NbZr3Se8 [R-3m], 2D slab, 2L
functional: r2SCAN+D3(BJ)
cleavage energy: 0.35 J/m²